Co2 La1 Si1 in Cmcm, No. 63
functional: r²SCAN + SOC
spin-only saturation magnetization μ₀M_s: 0.06 T

Co5 Ga3 in Cmmm, No. 65
functional: r²SCAN + SOC
spin-only saturation magnetization μ₀M_s: 0.76 T

Cr1 Lu1 O4 in I4122, No. 98
functional: r²SCAN + SOC
spin-only saturation magnetization μ₀M_s: 0.15 T

Co1 Mn5 Ta6 in Immm, No. 71
functional: r²SCAN + SOC
spin-only saturation magnetization μ₀M_s: 0.11 T

Cl3 Cr3 I4 Se1 in P3m1, No. 156
functional: r²SCAN + SOC
spin-only saturation magnetization μ₀M_s: 0.33 T

Fe2Ni3 in Fdd2
functional: r²SCAN + SOC
spin-only saturation magnetization μ₀M_s: 1.71 T
lab value: Fe0.4Ni0.6 (alloy, Fm-3m): saturation moment per atom 1.45 μB

Co1 Nb1 Ru1 Sc1 in F-43m, No. 216
functional: r²SCAN + SOC
spin-only saturation magnetization μ₀M_s: 0.20 T

Co4 Cu1 Ni7 in P-3m1, No. 164
functional: r²SCAN + SOC
spin-only saturation magnetization μ₀M_s: 1.11 T

Co2 Mn1 V1 in P4/mmm, No. 123
functional: r²SCAN + SOC
spin-only saturation magnetization μ₀M_s: 0.94 T

Cr1 Ni12 Si3 in P4/mmm, No. 123
functional: r²SCAN + SOC
spin-only saturation magnetization μ₀M_s: 0.12 T

Fe1 Rh3 V2 in Cmmm, No. 65
functional: r²SCAN + SOC
spin-only saturation magnetization μ₀M_s: 0.09 T

Ir2 Mn1 Mo1 in P4/mmm, No. 123
functional: r²SCAN + SOC
spin-only saturation magnetization μ₀M_s: 0.29 T

F4 Sn1 V1 in Cmmm, No. 65
functional: r²SCAN + SOC
spin-only saturation magnetization μ₀M_s: 0.37 T

Ge1 Sn1 V6 in Amm2, No. 38
functional: r²SCAN + SOC
spin-only saturation magnetization μ₀M_s: 0.20 T

Cr4 Ga1 Li1 Se8 in F-43m, No. 216
functional: r²SCAN + SOC
spin-only saturation magnetization μ₀M_s: 0.47 T

Cr1 V5 in Cmmm, No. 65
functional: r²SCAN + SOC
spin-only saturation magnetization μ₀M_s: 0.11 T

Al1 Co9 V2 in P4/mmm, No. 123
functional: r²SCAN + SOC
spin-only saturation magnetization μ₀M_s: 0.70 T

Fe8 In1 Ta3 in P3m1, No. 156
functional: r²SCAN + SOC
spin-only saturation magnetization μ₀M_s: 1.15 T

Ni19 Y5 in R-3m, No. 166
functional: r²SCAN + SOC
spin-only saturation magnetization μ₀M_s: 0.19 T

Cu1 Ni5 in P4/mmm, No. 123
functional: r²SCAN + SOC
spin-only saturation magnetization μ₀M_s: 0.66 T

Li2SrMnBr6 in R3
functional: r²SCAN + SOC
spin-only saturation magnetization μ₀M_s: 0.22 T

MnFeGa in Pnma
functional: r²SCAN + SOC
spin-only saturation magnetization μ₀M_s: 1.69 T

Mn4CoIrSi2 in P-4m2
functional: r²SCAN + SOC
spin-only saturation magnetization μ₀M_s: 0.60 T

B2 Mo1 O6 Sr1 in R-3, No. 148
functional: r²SCAN + SOC
spin-only saturation magnetization μ₀M_s: 0.20 T

Co7 Fe3 in C2/m, No. 12
functional: r²SCAN + SOC
spin-only saturation magnetization μ₀M_s: 2.29 T
lab value: Co7 Fe3 (Im-3m): saturation magnetisation 1.933 T (298 K)

CrSnMoO6 in P42nm
functional: r²SCAN + SOC
spin-only saturation magnetization μ₀M_s: 0.47 T

Co1 Cr3 V4 in Pmmm, No. 47
functional: r²SCAN + SOC
spin-only saturation magnetization μ₀M_s: 0.14 T

Cr1 Hf2 Zn1 in P4/mmm, No. 123
functional: r²SCAN + SOC
spin-only saturation magnetization μ₀M_s: 0.25 T

CaMnGe2O7 in C2
functional: r²SCAN + SOC
spin-only saturation magnetization μ₀M_s: 0.27 T

Co1 Cr1 Fe2 in P4/mmm, No. 123
functional: r²SCAN + SOC
spin-only saturation magnetization μ₀M_s: 0.71 T

Mn1 Ni8 Sc3 in R3m, No. 160
functional: r²SCAN + SOC
spin-only saturation magnetization μ₀M_s: 0.40 T

Co2 Cr1 Ni9 in P4/mmm, No. 123
functional: r²SCAN + SOC
spin-only saturation magnetization μ₀M_s: 1.15 T